Calculated properties

| compound | symmetry | method | remark | formation energy [eV per atom] |
|---|---|---|---|---|
| Ir₂TaZr₅ | P4̄m2 | PBEsol | - | -0.44 |
| SnSiO₃ | Cmcm | r²SCAN+D3(BJ) | doubtful: it includes the strain energy of another functional's geometry | -2.01 |
| BaSbAs | Pm | r²SCAN+rVV10 | - | -0.91 |
| Cu3AsTe4 | I-42m | r²SCAN+rVV10 | - | -0.04 |
| In₅AsSb₄ | R3̄m | TM | doubtful: it includes the strain energy of another functional's geometry | 0.00 |
| Sc5In3N8 | R-3m | PBEsol | - | -1.20 |
| Al₂Au₂SeS₃ | C2 | r2SCAN | - | -0.71 |
| ZnNa₂SiO₄ | Pc | HSE06 | - | -2.23 |